Simulation summary

Formula & Space group & System & Method & Work function [eV] \\
\hline
orthorhombic LaNiAu$_{2}$ intermetallic & Cmcm & (010) surface, 14.6 Å film & r²SCAN+rVV10 & 2.71 \\
hexagonal lanthanum germanide La$_{5}$Ge$_{3}$ (10-11) surface & P6$_{3}$/mcm & La-terminated, with Ge beneath & DFT-r2SCAN & 2.81 \\